[DFT-r2SCAN] Ga5Ag3La2 (Ibam): intraband plasma frequency = 3.75 eV, Fermi velocity v_F (rms) = 5.17 ×10⁵ m/s, ρ_0 × λ = 19.4 ×10⁻¹⁶ Ω m², plasma frequency along the direction where it is lowest = 3.37 eV, maximum plasma energy ħω_p = 4.22 eV, figure of merit ρλ along the optimal transport axis = 16.2 ×10⁻¹⁶ Ω m²
[DFT-r2SCAN] Ga6Cu6Mg (Immm): intraband plasma frequency = 5.56 eV, Fermi velocity v_F (rms) = 7.50 ×10⁵ m/s, ρ_0 × λ = 12.6 ×10⁻¹⁶ Ω m², plasma frequency along the direction where it is lowest = 5.36 eV, maximum plasma energy ħω_p = 5.70 eV, figure of merit ρλ along the optimal transport axis = 11.9 ×10⁻¹⁶ Ω m²
[DFT-r2SCAN] Ti4Nb4Rh (I4/mmm): intraband plasma frequency = 3.77 eV, Fermi velocity v_F (rms) = 2.51 ×10⁵ m/s, ρ_0 × λ = 9.40 ×10⁻¹⁶ Ω m², plasma frequency along the direction where it is lowest = 2.92 eV, maximum plasma energy ħω_p = 5.05 eV, figure of merit ρλ along the optimal transport axis = 5.41 ×10⁻¹⁶ Ω m²
[DFT-r2SCAN] Zn3LaSi2 (C2/m): intraband plasma frequency = 3.45 eV, Fermi velocity v_F (rms) = 5.07 ×10⁵ m/s, ρ_0 × λ = 23.6 ×10⁻¹⁶ Ω m², plasma frequency along the direction where it is lowest = 3.12 eV, maximum plasma energy ħω_p = 3.70 eV, figure of merit ρλ along the optimal transport axis = 20.9 ×10⁻¹⁶ Ω m²